First-principles data

| Crystal | Symmetry | Functional | Modulus of rigidity [GPa] | Young's modulus E [GPa] | Poisson's ratio (μ) | Density [g cm⁻³] | K [GPa] | Universal anisotropy |
|---|---|---|---|---|---|---|---|---|
| YSc2NiCu2Al3 | Amm2 | DFT-r2SCAN | 46.9 | 122 | 0.30 | 4.79 | 100 | 1.0 |